Computed values

crystal	space group	observed	method	result
Bi4Te3	R-3m	Bi4Te3 (pilsenite, R-3m): density = 8.45 g/cm³	r2SCAN+rVV10	shear elastic modulus 18.7 GPa; tensile modulus 47.2 GPa; Poisson's coefficient ν 0.26; mass density 8.24 g/cc; hydrostatic bulk modulus 30.6 GPa; AU 2.0
Ga2Sr3N4	C2/c	Ga2Sr3N4 (orthorhombic): density = 5.204 g/cm³ (calculated from X-ray cell)	DFT-r2SCAN	shear elastic modulus 55.2 GPa; tensile modulus 139 GPa; Poisson's coefficient ν 0.26; mass density 5.40 g/cc; hydrostatic bulk modulus 97.9 GPa; AU 0.55
Al2Pd5La	I4/mmm	-	DFT-r2SCAN	shear elastic modulus 47.0 GPa; tensile modulus 126 GPa; Poisson's coefficient ν 0.34; mass density 9.11 g/cc; hydrostatic bulk modulus 131 GPa; AU 0.04
trigonal Ti5Na4O12	-	-	DFT-r2SCAN	shear elastic modulus 68 GPa; tensile modulus 178 GPa